DFT results

- hexagonal Mn4ZnGaN2 [P-6m2]: r2SCAN magnetic moment per atom 0.00 μ_B/atom
- hexagonal ScNi6Ge4 [P-6m2]: r2SCAN spectral reflectance R(λ) at 450 nm 45 %, spectral reflectance R(λ) at 550 nm 50 %, spectral reflectance R(λ) at 633 nm 54 %, spectral reflectance R(λ) at 650 nm 54 %